## tetragonal BaSc$_{2}$Y (P4/mmm)
MACE-MPA-0 (machine-learned potential) results
unit cell volume: 137.1 Å³
number of atoms in the cell: 4
volume per atom: 34.28 Å³